First-principles data

PET-MAD-S 1.6+D3(BJ) (machine-learned potential) gives La4Ge2Br3Cl (Cm) a bulk elastic modulus of 26 GPa.